First-principles data

## Sc4Co3 in R-3m, No. 166
r²SCAN results
compression modulus: 78 GPa

## ScNiRhSi2 in I-4m2, No. 119
r²SCAN results
compression modulus: 165 GPa

## Sc2Cu17 in R-3m, No. 166
r²SCAN results
compression modulus: 141 GPa

## galenobismutite (PbBi2S4)
r²SCANh results
remark: it relaxed far from the starting structure
compression modulus: 31 GPa
measured: bulk modulus = 51 GPa (galenobismutite, single crystal, third-order Birch-Murnaghan fit to 20.9 GPa, X-ray diffraction under pressure)